Simulation summary

We ran a learned potential, harmonic, on a structure that the potential relaxed and DFT didn't on ordered Ba0.125Ca0.875Sn2O5 (Fmm2) and found that its lowest Γ-point optical phonon frequency from a machine-learned potential (negative if imaginary) is -61 1/cm, its maximum phonon frequency at Γ from a machine-learned interatomic potential (no NAC) is 789 1/cm, its minimum phonon frequency over cell-doubling q-points with a machine-learned interatomic potential (negative values denote imaginary frequencies) is -62 1/cm, its imaginary soft-mode frequency from an ML potential (most negative value, 0 if none) is -62 1/cm and its phonon ω_max (MLIP) is 792 1/cm.
We ran a learned potential, harmonic, on a structure that the potential relaxed and DFT didn't on AlMn2Na5F12 (P21/c) and found that its lowest Γ-point optical phonon frequency from a machine-learned potential (negative if imaginary) is 54 1/cm, its maximum phonon frequency at Γ from a machine-learned interatomic potential (no NAC) is 639 1/cm, its minimum phonon frequency over cell-doubling q-points with a machine-learned interatomic potential (negative values denote imaginary frequencies) is 42 1/cm, its phonon ω_max (MLIP) is 664 1/cm, its first phononic band gap edge ratio from a machine-learned interatomic potential (upper/lower, 1 when there is no gap) is 1.08 and its MLIP zero-point energy E_ZPE is 48.6 meV/atom.